DFT results

PBEsol+DMFT run on TaNbSi2P2 (P4mm) finished: electronic heat capacity coefficient γ = 3.084 mJ/(mol K²)
r2SCAN run on rhombohedral Ba2AgAu6Ga (R-3m, #166) finished: energy above hull = 74 meV/atom, cohesive energy = 3.54 eV/atom, states at Fermi level = 0.40 per eV per atom, unenhanced Sommerfeld coefficient = 9.5 mJ/(mol K²), density = 10.7 g/cm³, formation energy with spin-orbit coupling = -0.502 eV/atom
r2SCAN run on tetragonal Mg4ZrPt5 (P4/mmm, #123) finished: energy above hull = 42 meV/atom, cohesive energy = 5.02 eV/atom, states at Fermi level = 0.35 per eV per atom, unenhanced Sommerfeld coefficient = 8.3 mJ/(mol K²), density = 12.07 g/cm³, formation energy with spin-orbit coupling = -0.894 eV/atom
r2SCAN+rVV10 run on trigonal GaGeSe3 (P-31m, #162) finished: vibrational entropy (50 K) = 24.0 J/(mol K), vibrational entropy (100 K) = 68.5 J/(mol K), vibrational entropy (200 K) = 137.5 J/(mol K), vibrational entropy (298 K) = 183.5 J/(mol K), vibrational entropy (600 K) = 268.0 J/(mol K), vibrational entropy (1000 K) = 331.0 J/(mol K)
r2SCAN run on tetragonal Rh5CuGa4 (P4/mmm, #123) finished: energy above hull = 42 meV/atom, cohesive energy = 4.86 eV/atom, states at Fermi level = 0.30 per eV per atom, unenhanced Sommerfeld coefficient = 7.0 mJ/(mol K²), density = 10.66 g/cm³
r2SCAN+rVV10 run on monoclinic PtSbTe4 (P2/m, #10) finished: energy above hull = 59 meV/atom, cohesive energy = 3.36 eV/atom, states at Fermi level = 0.38 per eV per atom, unenhanced Sommerfeld coefficient = 5.46 mJ/(mol K²), density = 8.08 g/cm³, formation energy with spin-orbit coupling = -0.194 eV/atom
r2SCAN run on Cu3Ni (Pm-3m) finished: lowest optical phonon at the zone centre (negative if imaginary) = 180.6 cm⁻¹, mean linear thermal expansion coefficient at 300 K = 13.03 10⁻⁶/K, mean Grüneisen parameter at 300 K = 1.976, heat capacity at constant pressure at 300 K = 96.64 J/(mol K), entropy at 298.15 K = 120.76 J/(mol K)
r2SCAN run on RbCu3S2 (C2/m) finished: isochoric heat capacity (50 K) = 63.0 J/(mol K), isochoric heat capacity (100 K) = 103.8 J/(mol K), isochoric heat capacity (200 K) = 133.2 J/(mol K), isochoric heat capacity (298 K) = 141.6 J/(mol K), isochoric heat capacity (600 K) = 147.6 J/(mol K), isochoric heat capacity (1000 K) = 148.8 J/(mol K)
PBEsol+DMFT run on tetragonal ScMnFe2C (P4/mmm, #123) finished: electronic heat capacity coefficient γ = 53.30 mJ/(mol K²)
r2SCAN+rVV10 run on monoclinic LaAuSb (Cm, #8) finished: energy above hull = 71 meV/atom, cohesive energy = 4.65 eV/atom, states at Fermi level = 0.40 per eV per atom, unenhanced Sommerfeld coefficient = 2.82 mJ/(mol K²), density = 9.35 g/cm³, formation energy with spin-orbit coupling = -1.055 eV/atom
r2SCAN run on rhombohedral Sc3Ni8Cu (R3m, #160) finished: energy above hull = 0.0 meV/atom, cohesive energy = 4.83 eV/atom, states at Fermi level = 0.72 per eV per atom, unenhanced Sommerfeld coefficient = 20.4 mJ/(mol K²), density = 7.20 g/cm³
r2SCAN+U run on monoclinic Sr3CoRuO6 (C2/c, #15) finished: vibrational entropy (50 K) = 16 J/(mol K), vibrational entropy (100 K) = 67 J/(mol K), vibrational entropy (200 K) = 173 J/(mol K), vibrational entropy (298 K) = 256 J/(mol K), vibrational entropy (600 K) = 430 J/(mol K), vibrational entropy (1000 K) = 565 J/(mol K)
r2SCAN run on cubic LaY3S4 (Pm-3m, #221) finished: energy above hull = 47 meV/atom, cohesive energy = 5.78 eV/atom, states at Fermi level = 0.49 per eV per atom, unenhanced Sommerfeld coefficient = 9.28 mJ/(mol K²), density = 4.97 g/cm³
r2SCAN run on La2PtN2 (I4/mmm) finished: energy above hull = 0.0 meV/atom, cohesive energy = 6.06 eV/atom, states at Fermi level = 0.03 per eV per atom, unenhanced Sommerfeld coefficient = 0.35 mJ/(mol K²), density = 9.31 g/cm³, formation energy with spin-orbit coupling = -1.423 eV/atom
PBEsol+DMFT run on tetragonal Mg2Zr2Mn (I4/mmm, #139), uniaxial [110] strain of -2% finished: electronic heat capacity coefficient γ = 9.785 mJ/(mol K²)
r2SCAN run on Li4BiRhO6 (C2) finished: isochoric heat capacity (50 K) = 25 J/(mol K), isochoric heat capacity (100 K) = 84 J/(mol K), isochoric heat capacity (200 K) = 186 J/(mol K), isochoric heat capacity (298 K) = 236 J/(mol K), isochoric heat capacity (600 K) = 281 J/(mol K), isochoric heat capacity (1000 K) = 293 J/(mol K)
r2SCAN run on LaMgRhSn2 (P4/nmm) finished: energy above hull = 0.0 meV/atom, cohesive energy = 4.27 eV/atom, states at Fermi level = 0.42 per eV per atom, unenhanced Sommerfeld coefficient = 4.90 mJ/(mol K²), density = 6.90 g/cm³, formation energy with spin-orbit coupling = -0.746 eV/atom
r2SCAN run on cubic Ba2MgPtO6 (Fm-3m, #225) finished: energy above hull = 0.0 meV/atom, cohesive energy = 4.95 eV/atom, states at Fermi level = 0.29 per eV per atom, unenhanced Sommerfeld coefficient = 6.7 mJ/(mol K²), density = 7.40 g/cm³, formation energy with spin-orbit coupling = -2.119 eV/atom
r2SCAN, harmonic run on sinoite (disilicon dinitride oxide) (Si2ON2) finished: ratio of the lowest phonon gap's upper edge to its lower (1 if there is no gap) by r2SCAN = 1.16, zero-point energy by r2SCAN = 113.3 meV per atom, vibrational entropy at 298 K by r2SCAN = 50.5 J/(mol K) [lab value: standard entropy = 45.35 J/(mol K) (sinoite, 298.15 K)]
PBEsol+DMFT run on monoclinic Sr2CaFe3Si6 (C2/m, #12) finished: electronic heat capacity coefficient γ = 24.71 mJ/(mol K²)
PBEsol+DMFT run on hexagonal TiMo2GaC2 (P63/mmc, #194) finished: electronic heat capacity coefficient γ = 6.918 mJ/(mol K²)
r2SCAN+rVV10 run on a-Zr0.9La0.1O1.95 (remark: a learned potential made the glass) finished: vibrational entropy at 300 K = 2.33 k_B per atom, zero-point energy = 66.4 meV/atom
PBEsol+DMFT run on tetragonal FeIr8 (I4/mmm, #139) finished: electronic heat capacity coefficient γ = 27.729 mJ/(mol K²)
r2SCAN run on tetragonal Zr6MoAg (I4/mmm, #139) finished: energy above hull = 73 meV/atom, cohesive energy = 5.32 eV/atom, states at Fermi level = 1.00 per eV per atom, unenhanced Sommerfeld coefficient = 18.88 mJ/(mol K²), density = 7.37 g/cm³
r2SCAN+rVV10 run on tetragonal Ca4Bi2Sb (I-42d, #122) finished: energy above hull = 11 meV/atom, cohesive energy = 3.48 eV/atom, states at Fermi level = 0.68 per eV per atom, unenhanced Sommerfeld coefficient = 11.27 mJ/(mol K²), density = 5.36 g/cm³, formation energy with spin-orbit coupling = -1.095 eV/atom
r2SCAN run on Sr4BiO6 (R-3c) finished: vibrational entropy (50 K) = 31 J/(mol K), vibrational entropy (100 K) = 103 J/(mol K), vibrational entropy (200 K) = 232 J/(mol K), vibrational entropy (298 K) = 326 J/(mol K), vibrational entropy (600 K) = 506 J/(mol K), vibrational entropy (1000 K) = 644 J/(mol K)
r2SCAN run on ScZnSi (P63/mmc) finished: energy above hull = 12 meV/atom, cohesive energy = 3.98 eV/atom, states at Fermi level = 0.18 per eV per atom, unenhanced Sommerfeld coefficient = 1.29 mJ/(mol K²), density = 4.53 g/cm³
r2SCAN run on hexagonal Zr5Sn3P (P63/mcm, #193) finished: energy above hull = 0.0 meV/atom, cohesive energy = 5.55 eV/atom, states at Fermi level = 0.42 per eV per atom, unenhanced Sommerfeld coefficient = 9.00 mJ/(mol K²), density = 7.34 g/cm³, formation energy with spin-orbit coupling = -0.926 eV/atom
r2SCAN+rVV10 run on CsLaCdTe3 (Cmcm) finished: vibrational entropy (50 K) = 67.2 J/(mol K), vibrational entropy (100 K) = 145.2 J/(mol K), vibrational entropy (200 K) = 240.6 J/(mol K), vibrational entropy (298 K) = 298.8 J/(mol K), vibrational entropy (600 K) = 402.6 J/(mol K), vibrational entropy (1000 K) = 478.8 J/(mol K)
r2SCAN run on rhombohedral KBO2 (potassium metaborate) (R-3c, #167) finished: isochoric heat capacity (50 K) = 17.2 J/(mol K), isochoric heat capacity (100 K) = 36.8 J/(mol K), isochoric heat capacity (200 K) = 54.4 J/(mol K), isochoric heat capacity (298 K) = 65.2 J/(mol K), isochoric heat capacity (600 K) = 84.0 J/(mol K), isochoric heat capacity (1000 K) = 92.8 J/(mol K) [lab value: heat capacity = 66.7 J/(mol K) (298.15 K)]
r2SCAN run on tetragonal Mg3Pd12Al (P4/mmm, #123) finished: energy above hull = 20 meV/atom, cohesive energy = 4.12 eV/atom, states at Fermi level = 0.88 per eV per atom, unenhanced Sommerfeld coefficient = 33.3 mJ/(mol K²), density = 9.51 g/cm³
r2SCAN run on CaY3Pt4 (I4/mmm) finished: energy above hull = 51 meV/atom, cohesive energy = 5.86 eV/atom, states at Fermi level = 0.45 per eV per atom, unenhanced Sommerfeld coefficient = 8.48 mJ/(mol K²), density = 10.75 g/cm³, formation energy with spin-orbit coupling = -1.165 eV/atom